Computed values

According to PBEsol+DMFT, V3In (Cmcm) has a Sommerfeld parameter γ of 10.844 mJ/(mol K²).

At the r2SCAN meta-GGA level, a-Fe0.6Ti0.19Si0.07B0.14 (remark: a learned potential made the glass) shows a phonon entropy at 300 K of 3.13 k_B per atom and a zero point energy EZP of 46.5 meV per atom.

At the r2SCAN meta-GGA level, Ba3Zn4Ga2 (C2/m) shows an energy above the convex hull of 53 meV per atom, a cohesive energy Ec of 2.27 eV per atom, a density of states at the Fermi level of 0.80 per eV per atom, a γ_bare of 17.01 mJ/(mol K²) and a D_calc of 5.24 g/cc.

According to r2SCAN meta-GGA, YAu5 (Cm) has an energy above the convex hull of 50 meV per atom, a cohesive energy Ec of 4.01 eV per atom, a density of states at the Fermi level of 0.50 per eV per atom, a γ_bare of 7.02 mJ/(mol K²), a D_calc of 15.28 g/cc and a formation enthalpy with spin-orbit coupling of -0.483 eV per atom.

According to r2SCAN+rVV10, Y2PBrCl (P3m1) has an energy above the convex hull of 2 meV per atom, a cohesive energy Ec of 5.17 eV per atom, a density of states at the Fermi level of 0.25 per eV per atom, a γ_bare of 2.90 mJ/(mol K²) and a D_calc of 4.16 g/cc.

According to r2SCAN meta-GGA, orthorhombic CuGa6 (Cmcm) has an energy above the convex hull of 86 meV per atom, a cohesive energy Ec of 2.95 eV per atom, a density of states at the Fermi level of 0.35 per eV per atom, a γ_bare of 5.74 mJ/(mol K²) and a D_calc of 6.69 g/cc.

At the r2SCAN meta-GGA level, Y2Ni2Si2C (C2/m) shows an energy above the convex hull of 92 meV per atom, a cohesive energy Ec of 5.60 eV per atom, a density of states at the Fermi level of 0.60 per eV per atom, a γ_bare of 9.94 mJ/(mol K²) and a D_calc of 5.58 g/cc.

According to PBEsol+DMFT, hexagonal PrNi5 (P6/mmm) ((0001) biaxial strain, ε∥ = +2.4%, ε⊥ = 0) has a Sommerfeld parameter γ of 40.518 mJ/(mol K²). Experimentally, unstrained PrNi5 (hexagonal, P6/mmm) has a Sommerfeld coefficient of 40.02 mJ/(mol K²).

At the r2SCAN meta-GGA level, hexagonal TiP (P63/mmc) shows an energy above the convex hull of 47 meV per atom, a cohesive energy Ec of 5.30 eV per atom, a density of states at the Fermi level of 0.74 per eV per atom, a γ_bare of 3.50 mJ/(mol K²) and a D_calc of 4.13 g/cc. Measurements on TiP (hexagonal, P63/mmc) find a density of 4.27 g/cm³ (theoretical density).

At the r2SCAN+U level, triclinic FePuF6 (P-1) shows an energy above the convex hull of 74 meV per atom, a density of states at the Fermi level of 0.59 per eV per atom, a γ_bare of 11.04 mJ/(mol K²), a D_calc of 5.62 g/cc and a formation enthalpy with spin-orbit coupling of -3.359 eV per atom.

According to r2SCAN meta-GGA, tetragonal SrAgF4 (I4/mcm) has a constant-volume heat capacity at 50 K of 34.8 J/(mol K), a constant-volume heat capacity at 100 K of 77.4 J/(mol K), a constant-volume heat capacity at 200 K of 118.8 J/(mol K), a constant-volume heat capacity at 298 K of 133.8 J/(mol K), a constant-volume heat capacity at 600 K of 145.2 J/(mol K) and a constant-volume heat capacity at 1000 K of 148.2 J/(mol K).

At the PBEsol+DMFT level, D019 V3Sn (P63/mmc) shows a Sommerfeld parameter γ of 19.836 mJ/(mol K²).

At the r2SCAN meta-GGA level, orthorhombic TiMo5 (Cmmm) shows an energy above the convex hull of 0.0 meV per atom, a cohesive energy Ec of 5.59 eV per atom, a density of states at the Fermi level of 0.43 per eV per atom, a γ_bare of 6.12 mJ/(mol K²) and a D_calc of 9.37 g/cc.

According to r2SCAN meta-GGA, orthorhombic ZrRh (Cmcm) has an energy above the convex hull of 0.0 meV per atom, a cohesive energy Ec of 6.44 eV per atom, a density of states at the Fermi level of 0.39 per eV per atom, a γ_bare of 1.84 mJ/(mol K²) and a D_calc of 8.92 g/cc.

At the r2SCAN meta-GGA level, BeCdSn2P4 (I-4) shows a softest optical mode frequency at q = 0 (negative if unstable) of 82.02 cm⁻¹, a linear CTE α_avg (300 K) of 5.238 ppm/°C, a mode-averaged Grüneisen parameter at T = 300 K of 0.709, a Cp(300 K) of 173.84 J/(mol K) and a S at 298.15 K of 218.48 J/(mol K).

According to r2SCAN+rVV10, orthorhombic La2GaBi (Cmcm) has an energy above the convex hull of 70 meV per atom, a cohesive energy Ec of 4.44 eV per atom, a density of states at the Fermi level of 0.44 per eV per atom, a γ_bare of 4.12 mJ/(mol K²), a D_calc of 7.04 g/cc and a formation enthalpy with spin-orbit coupling of -0.923 eV per atom.

At the r2SCAN meta-GGA level, monoclinic La2Zn2Al3 (C2/m) shows an energy above the convex hull of 65 meV per atom, a cohesive energy Ec of 3.52 eV per atom, a density of states at the Fermi level of 0.43 per eV per atom, a γ_bare of 7.07 mJ/(mol K²) and a D_calc of 5.28 g/cc.

According to r2SCAN+rVV10, trigonal Ta5S8 (P312) has an energy above the convex hull of 20 meV per atom, a cohesive energy Ec of 6.34 eV per atom, a density of states at the Fermi level of 0.25 per eV per atom, a γ_bare of 7.7 mJ/(mol K²), a D_calc of 8.17 g/cc and a formation enthalpy with spin-orbit coupling of -1.233 eV per atom.

According to r2SCAN+U, tetragonal Ba2La2Cu2Fe2O11 (P4mm) has an energy above the convex hull of 84 meV per atom, a density of states at the Fermi level of 0.10 per eV per atom, a γ_bare of 4.6 mJ/(mol K²) and a D_calc of 6.63 g/cc.

According to PBEsol+DMFT, cubic Ti3AuN (Pm-3m) (under biaxial strain of +1% in the (001) plane) has a Sommerfeld parameter γ of 20.405 mJ/(mol K²).

At the r2SCAN meta-GGA level, monoclinic Ba(O2)3 (C2/c) shows a vibrational entropy at 50 K of 34.3 J/(mol K), a vibrational entropy at 100 K of 88.2 J/(mol K), a vibrational entropy at 200 K of 170.8 J/(mol K), a vibrational entropy at 298 K of 226.1 J/(mol K), a vibrational entropy at 600 K of 332.5 J/(mol K) and a vibrational entropy at 1000 K of 416.5 J/(mol K).

At the r2SCAN meta-GGA level, MgAu11 (Cmmm) shows an energy above the convex hull of 3 meV per atom, a cohesive energy Ec of 3.42 eV per atom, a density of states at the Fermi level of 0.28 per eV per atom, a γ_bare of 7.9 mJ/(mol K²), a D_calc of 17.38 g/cc and a formation enthalpy with spin-orbit coupling of -0.139 eV per atom.

At the DFT (PBEsol) level, monoclinic SnPb2SiO8 (C2/m) shows a softest optical mode frequency at q = 0 (negative if unstable) of 65.01 cm⁻¹, a linear CTE α_avg (300 K) of 6.002 ppm/°C, a mode-averaged Grüneisen parameter at T = 300 K of 1.097, a Cp(300 K) of 229.3 J/(mol K) and a S at 298.15 K of 235.7 J/(mol K).

At the r2SCAN, harmonic level, ZnO (F-43m) shows a ratio of upper to lower edge energy of the lowest-energy phonon gap with the r2SCAN meta-GGA (taken as 1 if gapless) of 1.47, a vibrational zero-point energy at the r²SCAN level of 59.3 meV per atom and a r2SCAN phonon entropy Sph(298 K) of 44.2 J/(mol K). In experiments on ZnO (zincite, P63mc), the standard entropy is 43.9 J/(mol K) (298 K).